With DFT (PBEsol), we obtain for PdS in P63/mmc a unit cell volume of 62.87 Å³ and a number of formula units Z of 2. Calculations on Ba3MoO6 in Fm-3m with BEEF-vdW yield a unit cell volume of 712.0 Å³ and a number of atoms in the cell of 40. With DFT (PBEsol), we obtain for MnIr2Al4 in R-3m a cell volume (hexagonal axes) of 308.5 Å³ and a number of atoms in the cell of 21. With r2SCAN meta-GGA, we obtain for Ca3BN3 in P63/m a unit-cell volume (Z = 2) of 197.1 Å³ and a volume per atom of 14.08 Å³. With PET-OMat-S (machine-learned potential), we obtain for HfZrSi2O8 in I-4 a volume of the unit cell of 239.3 Å³ and a number of atoms in the cell of 24. Calculations on YAl2N3 in Cmc21 with r2SCAN-L yield a cell volume (Z = 4) of 296.7 Å³. Calculations on Hf4CN3 in C2/c with r2SCAN meta-GGA yield a unit cell volume (Z = 4) of 375.3 Å³ and a volume per atom of 11.73 Å³. Calculations on 2H-WS2 with optPBE-vdW yield a conventional cell volume of 113.4 Å³ and a number of formula units Z of 2. With r2SCAN meta-GGA, we obtain for Ni2PtAl3 in P3m1 a cell volume of 80.41 Å³ and a number of atoms in the cell of 6. With r2SCAN+rVV10, we obtain for La2Ga2IBr in P3m1 a cell volume (6 atoms) of 184.3 Å³ and a volume per atom of 30.72 Å³. Calculations on Fe4O5 in Cmcm with r2SCAN+U yield a cell volume of 361.4 Å³ and a number of atoms in the cell of 36. With r2SCAN meta-GGA, we obtain for LiCa4Sc3 in Cmmm a conventional cell volume (Z = 2) of 512.8 Å³. With r2SCAN+rVV10, we obtain for C7H6ClFO3S in P21/c a volume of the conventional unit cell (Z = 4) of 843.6 Å³. Calculations on Pb2Ta2O7 in Ima2 with r2SCAN meta-GGA yield a cell volume V (44 atoms) of 627.0 Å³. Calculations on CuAu4Ga in Cmmm with r2SCAN meta-GGA yield a cell volume of 193.2 Å³ and a number of atoms in the cell of 12. Calculations on TlAgSe in Pnma with HSE06 hybrid DFT yield a unit-cell volume (Z = 4) of 301.0 Å³ and a volume per atom of 25.08 Å³. Calculations on Ba8Hf8O23(O2) in Pmmm with r2SCAN meta-GGA yield a cell volume V of 589.2 Å³ and a number of formula units Z of 1. With DFT (PBEsol), we obtain for AlFe2Si in Fm-3m a volume of the conventional unit cell of 171.2 Å³ and a number of formula units Z of 4. With r2SCAN meta-GGA, we obtain for KNO3 phase IV in Pnma a volume of the conventional unit cell (20 atoms) of 288.8 Å³ and a volume per atom of 14.44 Å³. Calculations on BaSr3Ge2As4 in P21 with PBEsol+D3(BJ) yield a unit cell volume (20 atoms) of 530.4 Å³. Calculations on Ba4SbBr5 in C2/m with SevenNet-l3i5 (machine-learned potential) yield a unit cell volume (20 atoms) of 856.1 Å³ and a volume per atom of 42.80 Å³. Calculations on MoCoSi in Pnma with r2SCAN+rVV10 yield a volume of the conventional unit cell (12 atoms) of 147.6 Å³. With DFT-LDA, we obtain for Li2S in Fm-3m a volume of the unit cell of 173.0 Å³ and a number of atoms in the cell of 12. Calculations on SrAu2AgAl2 in C2/m with r2SCAN meta-GGA yield a unit cell volume of 254.1 Å³ and a number of formula units Z of 2. With DFT-LDA, we obtain for Sb3GaS3Se3 in R3 a unit cell volume (hexagonal axes) of 750.4 Å³, a number of atoms in the cell of 30 and a volume per atom of 25.01 Å³. Calculations on YSi2NbO8 in I-4 with SevenNet-l3i5 (machine-learned potential) yield a unit cell volume (24 atoms) of 246.5 Å³ and a volume per atom of 10.27 Å³. With r2SCAN meta-GGA, we obtain for Ni4In3SnO12 in R3 a unit cell volume (hexagonal axes) of 641.4 Å³ and a number of atoms in the cell of 60. Calculations on Ni2Te in P63/mmc with r2SCAN meta-GGA yield a unit cell volume (Z = 2) of 93.09 Å³. Calculations on orthorhombic BiSbSe3 with r2SCAN+rVV10 yield a unit cell volume (20 atoms) of 565.8 Å³ and a volume per atom of 28.29 Å³. Calculations on Cd2SbI in I-42d with DFT-LDA yield a volume of the unit cell of 572.2 Å³ and a number of atoms in the cell of 16. With r2SCAN meta-GGA, we obtain for Co3Ge in Pm-3m a cell volume V of 46.33 Å³ and a number of formula units Z of 1. With r2SCAN meta-GGA, we obtain for Ag6Cu in R-3 a conventional cell volume (hexagonal axes) of 346.7 Å³ and a number of formula units Z of 3.